First-principles data

yavapaiite-type BaGe(PO4)2 / r²SCAN / average second-order on-site IFC of Ba atoms 87 N/m / average second-order on-site IFC of Ge atoms 456 N/m / average second-order on-site IFC of P atoms 1026 N/m / average second-order on-site IFC of O atoms 364 N/m
Cu1 Rb1 Se4 Sm2 (Cmcm) / r2SCAN+rVV10 / average second-order on-site IFC of Rb atoms 41 N/m / average second-order on-site IFC of Sm atoms 114 N/m / average second-order on-site IFC of Cu atoms 55 N/m / average second-order on-site IFC of Se atoms 101 N/m
F6 Pd1 Sn1 (R-3) / r²SCAN / average second-order on-site IFC of Pd atoms 220 N/m / average second-order on-site IFC of Sn atoms 543 N/m / average second-order on-site IFC of F atoms 134 N/m
Ni2 P4 Sr1 (Fddd) / r²SCAN / average second-order on-site IFC of Sr atoms 71 N/m / average second-order on-site IFC of Ni atoms 149 N/m / average second-order on-site IFC of P atoms 184 N/m
O4 V1 W1 (P-1) / r2SCAN+U / average second-order on-site IFC of V atoms 279 N/m / average second-order on-site IFC of W atoms 534 N/m / average second-order on-site IFC of O atoms 227 N/m
O3 Sn1 Ti1 (P21/m) / r2SCAN+rVV10 / average second-order on-site IFC of Ti atoms 449 N/m / average second-order on-site IFC of Sn atoms 140 N/m / average second-order on-site IFC of O atoms 196 N/m
CsOH·3H2O (P21/c) / r2SCAN+rVV10 / average second-order on-site IFC of Cs atoms 27 N/m / average second-order on-site IFC of O atoms 447 N/m / average second-order on-site IFC of H atoms 232 N/m
Gd2 Hf1 O5 (C2/c) / r²SCAN / average second-order on-site IFC of Gd atoms 241 N/m / average second-order on-site IFC of Hf atoms 343 N/m / average second-order on-site IFC of O atoms 176 N/m
Ge4 La3 Pd4 (Immm) / r²SCAN / average second-order on-site IFC of La atoms 74 N/m / average second-order on-site IFC of Pd atoms 89 N/m / average second-order on-site IFC of Ge atoms 117 N/m
clinopyroxene CaMgGe2O6 / r²SCAN / average second-order on-site IFC of Ca atoms 176 N/m / average second-order on-site IFC of Mg atoms 141 N/m / average second-order on-site IFC of Ge atoms 570 N/m / average second-order on-site IFC of O atoms 257 N/m
Al1 N3 Sr3 (P63/m) / r²SCAN / average second-order on-site IFC of Sr atoms 107 N/m / average second-order on-site IFC of Al atoms 330 N/m / average second-order on-site IFC of N atoms 157 N/m
Mg1 Sb2 Se4 (C2/m) / r2SCAN+rVV10 / average second-order on-site IFC of Mg atoms 68 N/m / average second-order on-site IFC of Sb atoms 111 N/m / average second-order on-site IFC of Se atoms 88 N/m
Al1 La3 S7 V1 (P63) / r²SCAN / average second-order on-site IFC of La atoms 114 N/m / average second-order on-site IFC of Al atoms 215 N/m / average second-order on-site IFC of V atoms 136 N/m / average second-order on-site IFC of S atoms 116 N/m
MgP4 (P21/c) / r²SCAN / average second-order on-site IFC of Mg atoms 80 N/m / average second-order on-site IFC of P atoms 200 N/m
Rh1 S8 Sb3 (R-3m) / r2SCAN+rVV10 / average second-order on-site IFC of Rh atoms 275 N/m / average second-order on-site IFC of Sb atoms 163 N/m / average second-order on-site IFC of S atoms 104 N/m
F4 Na2 O1 V1 (C2/c) / r2SCAN+U / average second-order on-site IFC of Na atoms 55 N/m / average second-order on-site IFC of V atoms 593 N/m / average second-order on-site IFC of O atoms 288 N/m / average second-order on-site IFC of F atoms 119 N/m